First-principles data

Compound	Space group	Case	Theory	Remark	Result
K2PtBr4	P4/mmm	-	r²SCAN with spin–orbit coupling	The undoped crystal's own electrons and holes change the coefficient by 10 μV/K or more up to 10¹⁸ per cm³ at 900 K, and the second set's often at heavier doping and lower temperature too. Those values hang on the gap, and on giving electrons and holes the same relaxation time. r2SCAN usually makes a gap too narrow. HSE06 gives these bands a gap of 2.53 eV	undoped conductivity over relaxation time (a, 900 K) 0.0022 ×10¹⁸ per Ω m s; undoped conductivity over relaxation time (c, 900 K) 0.00053 ×10¹⁸ per Ω m s
orthorhombic Ga2 Ge1 Pd5	#55	-	r²SCAN	-	colour CIELAB (L*) 79; colour CIELAB (a*) 1; colour CIELAB (b*) 6; colour CIELAB (C*) 6
monoclinic Au1 Br4 Rb1	#14	-	HSE06	-	calculated least direct gap 2.53 eV; calculated band gap with spin-orbit coupling 2.38 eV; calculated least direct gap with spin-orbit coupling 2.45 eV
triclinic In7 Rh1 Se20	#1	-	r²SCAN+rVV10	-	shear modulus 11 GPa; Young's modulus 27 GPa
orthorhombic As1 F1 O1	#33	+1% strain applied along the [001] axis	HSE06+D3(BJ)	-	calculated smallest direct gap 5.607 eV; energy relative to the unstrained cell 0.114 meV/atom; uniaxial stress, positive in tension 0.210 GPa
monoclinic Co4 Mn1 O8	#14	-	r²SCAN	-	largest atomic moment 2.42 μB; magnetisation 0.00 T; lead of parallel spins over the best other order -52 meV per magnetic atom
tetragonal Fe1 O6 Sr2 Tc1	#87	-	r²SCAN+U	-	states at the Fermi level per eV per atom of its element (Sr 4d) 0.044; states at the Fermi level per eV per atom of its element (Fe 3d) 0.068; states at the Fermi level per eV per atom of its element (Tc 4d) 1.55; states at the Fermi level per eV per atom of its element (O 2p) 0.21
monoclinic Se1 Si1 Te1	#12	-	r²SCAN+rVV10	-	highest mode slope 6.9 cm-1/GPa; highest mode Gruneisen parameter 0.23; least Gruneisen parameter of modes from 50 cm-1 -0.1; bulk modulus 17 GPa